First-principles data

formula, symmetry, case, method, result
cubic CsPbF3, "Pm-3m, No. 221", hole transport, r2SCAN+SOC, Seebeck coefficient at 900 K (doping 1e+18 per cm³) 506 μV/K; Seebeck coefficient at 900 K (doping 1e+19 per cm³) 310 μV/K; Seebeck coefficient at 900 K (doping 1e+20 per cm³) 137 μV/K
Pt3Cu, "R-3m, No. 166", -, r2SCAN meta-GGA, resistivity times mean free path along worst axis 11.9 ×10⁻¹⁶ Ω m²
hollandite BaRu6O12, "P4/n, No. 85", -, r2SCAN meta-GGA, elastic constant (C16) -18.9 GPa
BiSbTe3, "C2/m, No. 12", "temperature: 600, bands: hse06, carriers: electrons, doping: 19", phonons at Γ and the response to a field (r2SCAN+rVV10), "static permittivity, as AMSET was given it 59.6; polar phonon's effective energy 14 meV"